With GGA-PBEsol, we obtain for IIn (Cmcm) (at a pressure of 1 GPa) a longest distance from I to its first shell of neighbours of 3.345 Å and a change in volume of -4.135 %.